Calculated properties

With MACE-MPA-0 (machine-learned potential), we obtain for Pr₂O₃ [P3̄m1] a unit cell volume of 80.26 Å³ and a number of atoms in the cell of 5. With r2SCAN, we obtain for Sr₃Mg₇Ga₄ [C2/m] a unit cell volume of 702.0 Å³ and a number of formula units Z of 2. Calculations on Bi₄TeSe₂ [C2/m] with PBE+D3(BJ) yield a unit cell volume (Z = 2) of 435.6 Å³ and a volume per atom of 31.11 Å³. Calculations on Y₃Tl₃ZrTe₈ [R3̄m] with PBEsol yield a unit cell volume (hexagonal axes) of 1528 Å³ and a number of formula units Z of 3. Calculations on V₃O₇ [I4/mmm] with r2SCAN yield a unit cell volume (Z = 6) of 694.8 Å³. With r²SCAN+U, we obtain for K2RaMnV2O8 [P-3m1] a unit cell volume (14 atoms) of 212.4 Å³. With PBEsol, we obtain for LiScSTe [P3m1] a unit cell volume (4 atoms) of 92.94 Å³ and a volume per atom of 23.23 Å³. Calculations on La₂OTe₄ [Amm2] with vdW-DF3-opt2 yield a unit cell volume (28 atoms) of 798.8 Å³ and a volume per atom of 28.53 Å³. With PBEsol, we obtain for Ag2CdGeSe3Te [Cm] a unit cell volume of 431.4 Å³ and a number of atoms in the cell of 16. Calculations on Ba4Cu3Ge20 [Pm-3n] with optB86b-vdW yield a unit cell volume (Z = 2) of 1225 Å³. With r²SCAN+rVV10, we obtain for Y4IrTe2Se [P2/m] a unit cell volume (8 atoms) of 214.8 Å³. With r2SCAN, we obtain for SrPa₂O₆ [P3₁12] a unit cell volume of 367.2 Å³ and a number of atoms in the cell of 27. With r2SCAN, we obtain for LiMgTaO4 [P4122] a unit cell volume of 312.5 Å³ and a number of atoms in the cell of 28. With r²SCAN+U, we obtain for AgNiF6 [R-3] a unit cell volume (hexagonal axes, 24 atoms) of 294.2 Å³. Calculations on Bi₂GeO₅ [Cmc2₁] with r²SCAN+rVV10 yield a unit cell volume (Z = 4) of 458.9 Å³. Calculations on ZnCdTaN₃ [Cm] with PBEsol yield a unit cell volume of 662.6 Å³ and a number of formula units Z of 8.